Computed values

r2SCAN+rVV10 with HSE06 band edges run on ordered Mg₀.₅Zn₀.₅Se [#122], point defect Ni_Mg finished: unpaired electrons (charge +1) = 3, unpaired electrons (charge 0) = 2, unpaired electrons (charge -1) = 1
r2SCAN with HSE06 band edges run on Al2 Ge2 O7 [#15], point defect Oᵢ finished: unpaired electrons (charge +1) = 1, unpaired electrons (charge 0) = 0.00, unpaired electrons (charge -1) = 1, unpaired electrons (charge -2) = 0.00
r2SCAN with HSE06 band edges run on ordered Ge₀.₂₅Si₀.₇₅O₂ [#154], point defect Al_Ge (remark: further charges may be stable) finished: unpaired electrons (charge 0) = 1, unpaired electrons (charge -1) = 0.00
r2SCAN with HSE06 band edges run on Al2 Ru3 Si3 [#2], point defect Ru_Al, 2i position, fractional coordinates 0.05, 0.64, 0.27 finished: unpaired electrons (charge 0) = 1, unpaired electrons (charge -2) = 1
r2SCAN with HSE06 band edges run on Ca1 O3 Sr2 [#164], point defect Eu_Ca finished: unpaired electrons (charge +2) = 5, unpaired electrons (charge +1) = 6, unpaired electrons (charge 0) = 7
r2SCAN with HSE06 band edges run on LiAlGe [F-43m], Cr on Li's site (remark: further charges may be stable) finished: unpaired electrons (charge 0) = 5
r2SCAN with HSE06 band edges run on Br1 O4 Y3 [#63], point defect Cl_O, on the 4c site with fractional coordinates (0, 0.57, 0.25) (remark: further charges may be stable) finished: unpaired electrons (charge +1) = 0.00, unpaired electrons (charge 0) = 1, unpaired electrons (charge -1) = 0.00
r2SCAN+rVV10 with HSE06 band edges run on Mg3TeSe2 [Cc], F on Se's site, site 4a at 0.39 0.25 0.63 finished: unpaired electrons (charge +1) = 0.00, unpaired electrons (charge 0) = 1, unpaired electrons (charge -1) = 0.00
r2SCAN with HSE06 band edges run on tetragonal cadmium diphosphide, point defect N_P, on the 8b lattice site at 0.02, 0.02, 0.63 finished: unpaired electrons (charge +1) = 1, unpaired electrons (charge 0) = 0.00
r2SCAN+rVV10 with HSE06 band edges run on Cu2 Si1 Te3 [#9], point defect Si_Cu, 4a (0.01, 0.25, 0.5) finished: unpaired electrons (charge +1) = 0.00, unpaired electrons (charge 0) = 1, unpaired electrons (charge -1) = 0.00
r2SCAN with HSE06 band edges run on AgCd2GaS4 [I-42m], Li on Cd's site (remark: further charges may be stable) finished: unpaired electrons (charge 0) = 1, unpaired electrons (charge -1) = 0.00
r2SCAN with HSE06 band edges run on MgSeO₄ (magnesium selenate) [#63], point defect Mgᵢ (remark: further charges may be stable) finished: unpaired electrons (charge +2) = 0.00, unpaired electrons (charge +1) = 1, unpaired electrons (charge 0) = 0.00